First-principles data

| Crystal | Symmetry | Functional | Drude plasma frequency [eV] | RMS Fermi velocity [×10⁵ m/s] | ρλ [×10⁻¹⁶ Ω m²] | Minimum plasma frequency [eV] | max. plasma freq. [eV] | Resistivity–mean free path product along the best axis [×10⁻¹⁶ Ω m²] |
|---|---|---|---|---|---|---|---|---|
| CaRuZn3 | #63 | r2SCAN | 3.81 | 4.83 | 17.5 | 3.65 | 3.92 | 16.2 |